First-principles data

We ran r2SCAN meta-GGA on SrPtGe in Pnma and found that its volume of the unit cell (12 atoms) is 258.8 Å³.

We ran r2SCAN meta-GGA on Ti₂Pt₆B in Fm3̄m and found that its volume of the unit cell is 530.9 Å³ and its number of atoms in the cell is 36.